Computed values

Within r2SCAN, a neutral Ca vacancy (next to 5 Ag, 6 Ca and 3 Rh) in Ca4RhAg3 (space group R-3m) (32-atom cell, from the pure elements) (remark: doubtful) is found to have a defect formation energy of 1.4 eV.

Within HSE06, rhombohedral magnesium tin fluoride MgSnF6 (space group R-3) is found to have a minimum optical phonon frequency ω_min at the Γ point (imaginary modes negative) of 61.66 1/cm.

Within r2SCAN, orthorhombic platinum bismuth antimonide Pt3Bi2Sb (space group Cmcm) is found to have an energy width ΔE of the hyperbolic window of 0.00 eV and an average interband dielectric loss factor ε″ over the 800–2500 nm band of 52.

monoclinic indium gallium aluminum phosphide InGa2Al2P5 (space group Cm) was studied in PBEsol, where its minimum optical phonon frequency ω_min at the Γ point (imaginary modes negative) equals 67.44 1/cm, its mean clamped-ion dielectric constant equals 9.763 and its n_avg (long-wavelength limit, mean over directions) equals 3.125.

Within r2SCAN, monoclinic lanthanum iridium carbide La6Ir2C (space group P21/c) is found to have a mean atoms-in-molecules (AIM) basin volume for La of 27.6 Å^3, a mean atoms-in-molecules (AIM) basin volume for Ir of 35.7 Å^3 and a mean atoms-in-molecules (AIM) basin volume for C of 17.6 Å^3.

rock-salt HoN(100) on a layered LiNbO2(0001) substrate was studied in r²SCAN+rVV10 with HSE06 band edges (remark: 4f levels left out), where its valence band discontinuity ΔEv (positive if higher in HoN) equals -1.01 eV and its conduction band discontinuity ΔEc (positive if higher in HoN) equals -2.54 eV.

Within PBEsol, Sr2CaPd3Si6 (space group C2/m) is found to have an electronic density of states near the Fermi level (within about 0.4 eV) of 0.307 states/eV per atom.

Within r²SCAN+rVV10, monoclinic titanium molybdenum arsenide Ti2MoAs5 (space group C2/m) is found to have a heat of formation of -0.6 eV/atom.

Sr2ZnRhO6 (space group P21/c) was studied in r2SCAN, where its stiffness coefficient c46 equals -2.6 GPa.

NiWO4 (space group P2/c) was studied in r2SCAN, where its effective mass of electrons equals 1.02 mₑ.

triclinic Si2Te3 (space group P1) (temperature: 900, bands: hse06, carriers: electrons, doping: 19) was studied in strained cells' stresses (r²SCAN+rVV10), where its AMSET input longitudinal modulus equals 26 GPa.

Within r2SCAN, hexagonal intermetallic YbCdSn (space group P-62m) is found to have a reflectivity for light of wavelength 450 nm of 58 %, a reflectivity for light of wavelength 550 nm of 60 %, a reflectivity for light of wavelength 633 nm of 58 % and a reflectivity for light of wavelength 650 nm of 59 %.